{"formula": "LiMnAsO4", "sg": "No. 62", "xc": "r2SCAN+U", "E_f [eV/atom]": -2.0}
{"formula": "MgMn(CO3)2", "sg": "No. 148", "case": "(10-14) face, O termination above O and MgMnC2O2", "xc": "r2SCAN+U", "sphere-integrated magnetic moment of the topmost manganese atoms [μB]": 4.22}
{"formula": "Sr2AgGa3Al4", "sg": "No. 115", "xc": "r2SCAN meta-GGA", "imaginary part of the dielectric constant due to interband transitions at 3 eV": 21, "imaginary part of the dielectric constant due to interband transitions at 5 eV": 5.0}
{"formula": "K3La2PrS6", "sg": "No. 12", "xc": "r2SCAN+rVV10", "conduction-band effective mass [m_0]": 0.65}
{"formula": "BaYAgSe2S", "sg": "No. 63", "xc": "r2SCAN + spin-orbit coupling", "intrinsic electron or hole concentration at 900 K [per cm³]": 2.5e+15}
{"formula": "Gd2HgC2", "sg": "No. 15", "xc": "r2SCAN meta-GGA", "shortest C–C bond length [angstrom]": 1.34, "nearest-neighbour Gd–C distance [angstrom]": 2.34, "nearest-neighbour Gd–Hg distance [angstrom]": 3.11}
{"formula": "Tl2SnBr6", "sg": "No. 225", "case": "in the Tl2SnCl6 lattice", "xc": "DFT (PBEsol)", "remark": "doubtful", "hole effective mass (harmonic mean over directions) [m_0]": 0.855}
{"formula": "Zr3Co7Cu2", "sg": "No. 166", "xc": "r2SCAN meta-GGA", "g(EF) [per eV per atom]": 0.59}
{"formula": "ZrNiIn2", "sg": "No. 63", "xc": "r2SCAN meta-GGA", "size of the Ni NMR quadrupolar coupling CQ [MHz]": 10.2, "position of the highest-frequency peak in the nickel NQR spectrum [MHz]": 5.85, "indium electric field gradient (Vzz) [×10²¹ V/m²]": 8.24, "asymmetry parameter η of the In EFG tensor": 0.12, "size of the In NMR quadrupolar coupling CQ [MHz]": 154, "position of the highest-frequency peak in the indium NQR spectrum [MHz]": 25.6}
{"formula": "FrV2SbO8", "sg": "P-3", "case": "121Sb Mössbauer spectrum", "xc": "r2SCAN meta-GGA", "Sb Mössbauer shift δ (w.r.t. InSb) [mm/s]": 9.09, "quadrupole coupling eQV_zz at the Sb site [mm/s]": 0.11, "antimony electric field gradient (Vzz) [×10²¹ V/m²]": -0.24, "asymmetry parameter η of the Sb EFG tensor": 0.00}
{"formula": "Ca2MnB10", "sg": "Pbam", "xc": "r2SCAN meta-GGA", "number of electrons in occupied 3d states per Mn atom": 5.5, "occupied Mn 3d band centre relative to EF [eV]": -3.16, "number of electrons in occupied 2p states per B atom": 2.6, "occupied B 2p band centre relative to EF [eV]": -4.43}
{"formula": "Sr3PBr3", "sg": "No. 214", "xc": "r2SCAN+rVV10", "specific isochoric heat capacity cv at T = 298 K [J/g·K]": 0.316}
{"formula": "BiIn2GaS6", "sg": "No. 11", "case": "vacancy on the Ga sublattice, growth conditions giving the lowest defect formation energy", "xc": "r2SCAN+rVV10 with HSE06 band edges", "remark": "further charges may be stable", "charge-state +3 formation energy (EF at the VB maximum) [eV]": -0.99, "charge-state +2 formation energy (EF at the VB maximum) [eV]": 0.14, "charge-state +1 formation energy (EF at the VB maximum) [eV]": 0.79, "charge-state 0 formation energy (EF at the VB maximum) [eV]": 2.41, "charge-state -1 formation energy (EF at the VB maximum) [eV]": 3.50, "charge-state -2 formation energy (EF at the VB maximum) [eV]": 5.24}
{"formula": "C6O2N4F6", "sg": "No. 14", "xc": "HSE06 hybrid DFT", "calculated energy band gap [eV]": 5.5}
{"formula": "Tl2CaP2O6", "sg": "No. 166", "xc": "r2SCAN shifted to the HSE06 gap + spin-orbit coupling", "long-wavelength refractive index": 1.95, "ε∞": 3.79, "n(589 nm)": 2.00, "birefringence in the long-wavelength limit": 0.028, "double refraction for 589 nm light": 0.025, "Abbe's number": 28}
{"formula": "Ag2AlBSe4", "sg": "No. 82", "case": "(102) face, 2 Se termination above Ag2AlBSe and, on the other side, Se termination above Ag2AlBSe", "xc": "r2SCAN meta-GGA", "average surface formation energy [J/m^2]": 0.36, "occupied surface-state energy relative to the VBM [eV]": 0.35, "bulk CBM minus lowest unoccupied surface-state energy [eV]": 0.16, "directionally averaged mean tensile surface stress f [N/m]": 0.3}